Simulation summary

monoclinic KBiMgS$_3$ (P2$_1$/m, no. 11); r²SCAN+rVV10; computed lowest direct energy gap with spin–orbit effects: 1.91 eV